DFT results

Compound	Space group	System	expt.	Functional	Remark	Result
AlGeSe	R-3m	electrons	-	r2SCAN with spin–orbit coupling	The undoped crystal's own electrons and holes change the coefficient by 10 μV/K or more up to 10¹⁸ per cm³ at 900 K, and the second set's often at heavier doping and lower temperature too. Those values hang on the gap, and on giving electrons and holes the same relaxation time. r2SCAN usually makes a gap too narrow. HSE06 gives these bands a gap of 1.27 eV	Seebeck coefficient α for a doping density of 1e+18/cm³ at 300 K -555 μV/K; Seebeck coefficient α for a doping density of 1e+19/cm³ at 300 K -358 μV/K; Seebeck coefficient α for a doping density of 1e+20/cm³ at 300 K -169 μV/K; Seebeck coefficient α for a doping density of 1e+21/cm³ at 300 K -46 μV/K
SrLa3Ni8	#160	-	-	r²SCAN	metallic, and in good metals electrons carry most of the heat	B/G ratio 3.75; compressional wave velocity 4.11 km/s; shear wave velocity 1.82 km/s; average sound velocity 2.06 km/s; Debye temp. 242 K; minimum lattice thermal conductivity 0.67 W m-1 K-1
Cu2InGaS4	#121	-	-	r²SCAN	-	static k value 10.7
CaLaIn4	#216	-	-	r²SCAN	-	interband part of Im ε(ω) at a photon energy of 3 eV 15; interband part of Im ε(ω) at a photon energy of 5 eV 4.4
NiRhAs	#129	-	-	r²SCAN	-	mean on-site interatomic force constant (IFC) for Ni 158 N/m; mean on-site interatomic force constant (IFC) for Rh 129 N/m; mean on-site interatomic force constant (IFC) for As 202 N/m
Na2PbUF8	#47	-	-	HSE06	-	calculated VBM–CBM gap 3.60 eV
Ba3CaIr2O9	#15	-	-	r²SCAN	-	volume 14.6 A^3/atom
CdSnS2(10-10) surface	#186	14.1 Å film	-	HISS	doubtful: the cells may differ in a second way, such as a distortion that only some of them made, so their differences needn't come from the stated change	surface ionization potential (IP) 5.53 eV
Na3Tm2BiS6	#12	-	-	r²SCAN	-	conduction-band density-of-states effective mass 1.2 mₑ; Nc at 300 K 3.2e+19 cm⁻³; energy separation to the next conduction band 0.24 eV; hole effective mass mh* 1.4 mₑ; hole DOS effective mass 5.4 mₑ; effective density of states in the valence band at 300 K 3.1e+20 cm⁻³
ScMgRh5P2	#123	-	-	r²SCAN	-	volume-normalised absorption cross-section of a small spherical particle in water over 400–700 nm 16 μm²/μm³; volume-normalised absorption cross-section of a small spherical particle in water over 700–1350 nm 3.6 μm²/μm³
CsCuHg5As4Se12	#82	-	-	HSE06	-	calculated VBM–CBM gap 1.92 eV
zinc-blende CdSe	F-43m	As on Se's site	CdSe (P63mc): defect level above the valence band = 750 meV (for As, acceptor)	r2SCAN+rVV10 with HSE06 band edges	-	acceptor level (0/-) above Ev 0.83 eV; acceptor level (0/-) below Ec 0.69 eV
Ti5VCrSb	#25	-	-	r²SCAN	-	shear modulus μ 54 GPa; Young's modulus E 139 GPa
PdO2	P63mc	+1.5% biaxial strain in the (0001) plane	-	rMGGAC	-	calculated VBM–CBM gap 1.36 eV
Pu(SO4)(TeO3)	#14	-	-	r2SCAN+rVV10 and HSE06	-	static k value 12.4
BiScO4	#65	self-localized hole	-	r²SCAN	-	polaron binding energy 0.08 eV; level energy relative to the VBM (E − E_VBM) 0.73 eV; lattice distortion energy 0.65 eV